Simulation summary

r²SCAN run on monoclinic Cs1 H5 O6 P2 in C2/c, #15 finished: volume of the conventional unit cell = 749.3 Å³, number of formula units Z = 4
PET-OMat-S (machine-learned potential) run on LaCoSiP in P4/nmm finished: conventional cell volume (Z = 2) = 150.6 Å³
PET-MAD-S 1.6 (machine-learned potential) run on orthorhombic palladium tin arsenide (Pd5SnAs2) in Immm, #71 finished: volume of the unit cell (16 atoms) = 271.5 Å³, volume per atom = 16.97 Å³
r²SCAN run on Ag4OBrI in I4mm finished: volume of the unit cell (14 atoms) = 301.8 Å³
GGA-PBEsol run on hexagonal Pd-Cu-In compound Pd2CuIn in P-6m2, #187 finished: cell volume V (Z = 1) = 69.78 Å³, volume per atom = 17.45 Å³
r²SCAN run on InSn2SbO8 in C2/m finished: unit cell volume = 291.6 Å³, number of formula units Z = 2
r²SCAN run on tetragonal Ti-V-Ni compound TiV2Ni9 in P4/mmm, #123 finished: unit cell volume (12 atoms) = 133.7 Å³, volume per atom = 11.14 Å³
LAK run on TaW in P4/nmm finished: cell volume V (Z = 2) = 70.31 Å³, volume per atom = 17.58 Å³
HSE run on tetragonal Ti-Zn-In compound Ti2ZnIn in P4/mmm, #123 finished: unit cell volume (4 atoms) = 68.70 Å³
r2SCAN+SOC run on cubic Nb-Ir-Au compound Nb6IrAu in Pm-3, #200 finished: cell volume V (8 atoms) = 138.9 Å³, volume per atom = 17.36 Å³
GGA-PBEsol run on cubic gallium aluminum nitride (GaAl3N4) in P-43m, #215 finished: unit cell volume = 85.71 Å³, number of atoms in the cell = 8, volume per atom = 10.71 Å³
GGA-PBEsol run on orthorhombic magnesium zinc oxide (MgZn3O4) in Amm2, #38 finished: unit-cell volume = 197.3 Å³, number of formula units Z = 2
GGA-PBE run on Ir2NiSi in Pnma finished: cell volume V (16 atoms) = 212.2 Å³
r²SCAN run on monoclinic Cd1 Hg1 In8 Sb8 Se2 in Cm, #8 finished: unit cell volume (40 atoms) = 1369 Å³, volume per atom = 34.22 Å³
GGA-PBEsol run on delafossite copper aluminum oxide in R-3m, #166 finished: volume of the conventional unit cell (hexagonal axes, 12 atoms) = 118.9 Å³
r2SCAN+rVV10 run on hexagonal niobium vanadium selenide (NbVSe4) in P6_3/mmc, #194 finished: volume of the conventional unit cell (Z = 2) = 256.6 Å³
r2SCAN+rVV10 run on orthorhombic aluminum tin nitride (AlSnN) in Pmn2_1, #31 finished: unit-cell volume (Z = 6) = 284.4 Å³, volume per atom = 15.80 Å³
PET-OMat-S+D3(BJ) (machine-learned potential) run on AlB5As6 in Amm2 finished: unit-cell volume = 472.8 Å³, number of formula units Z = 2, volume per atom = 19.70 Å³
r2SCAN+U run on orthorhombic potassium copper oxide (K5Cu3O4) in Cmc2_1, #36 finished: volume of the unit cell = 1001 Å³, number of atoms in the cell = 48
GGA-PBEsol run on Ba3Al2MoO9 in P-3m1 finished: cell volume = 182.2 Å³, number of formula units Z = 1
PET-OMat-S (machine-learned potential) run on FeNiB2 in Pmc21 finished: cell volume (Z = 2) = 63.37 Å³
GGA-PBEsol run on orthorhombic zirconium titanium nitride (Zr2TiN3) in Immm, #71 finished: cell volume V = 132.0 Å³, number of formula units Z = 2
r²SCAN run on MnFe2Ga3 in P4/mmm finished: unit cell volume (6 atoms) = 81.06 Å³, volume per atom = 13.51 Å³
HSEsol run on Mg4Cd11SnTe16 in I-42m finished: unit cell volume (64 atoms) = 2198 Å³